RhCu4Au3 (space group I4/mmm)
functional: r²SCAN
unit cell volume (16 atoms): 224.3 Å³
volume per atom: 14.02 Å³

hexagonal NiSc2Se5 (space group P-6m2)
functional: r2SCAN+rVV10
unit cell volume (8 atoms): 178.3 Å³
volume per atom: 22.29 Å³

cubic CsKUBr6 (space group F-43m)
functional: MACE-MPA-0 (machine-learned potential)
unit cell volume (36 atoms): 1461 Å³

orthorhombic AgSnSb (space group Ima2)
functional: r²SCAN
unit cell volume: 289.6 Å³
number of formula units Z: 4

tetragonal LiMnBr4 (space group I-4)
functional: GGA-PBEsol
unit cell volume: 354.6 Å³
number of atoms in the cell: 12

orthorhombic bismuth metasilicate (space group Cmc2_1)
functional: r²SCAN
unit cell volume (32 atoms): 446.7 Å³

Co2ZnSn (space group I4/mmm)
functional: MACE-MPA-0 (machine-learned potential)
unit cell volume: 107.0 Å³
number of formula units Z: 2

LiAgCo2O4 (space group P63/mmc)
functional: PBE+U
unit cell volume (16 atoms): 169.3 Å³

cubic Ru2HfSi (space group Fm-3m)
functional: r²SCAN
unit cell volume (Z = 4): 232.2 Å³

cubic PtCoZnGa (space group F-43m)
functional: HSE
remark: not the ground state
unit cell volume: 221.9 Å³
number of atoms in the cell: 16

trigonal GaAl2Sb3 (space group P3m1)
functional: PBE+SOC
unit cell volume (Z = 1): 180.6 Å³

trigonal RbLi6Se3 (space group P-3m1)
functional: r²SCAN
unit cell volume: 471.8 Å³
number of formula units Z: 2